First-principles data

Task: estimate the r²SCAN result for Ga2RuMg8 (C2/m, monoclinic).
Answer: bare Drude plasma energy 4.45 eV, minimum unscreened plasma energy over polarizations 4.10 eV, energy of the lowest-lying plasmon 12.62 eV, −ε1/ε2 at 633 nm 0.20, solar-weighted absorptance of an optically thick sample 34 % and visible transmittance T_vis at a film thickness of 10 nm 16 %